DFT results

We ran r²SCAN on Ir₃Mn (Cmmm, #65) and found that its n(Mn 3d) per atom summed over filled states is 5.6, its occupied Mn 3d band centre relative to EF is -3.08 eV, its n(Ir 5d) per atom summed over filled states is 7.9 and its occupied Ir 5d band centre relative to EF is -3.61 eV.
When the monoclinic ScAl₃N₄ (010) [wurtzite (11-20)]/tetragonal Bi₂O₂Se (112) interface is calculated with r2SCAN+rVV10, the interfacial work of separation is 1.03 J/m2, the closest atomic contact across the interface is 1.78 Å and the interface dipole is -0.16 eV.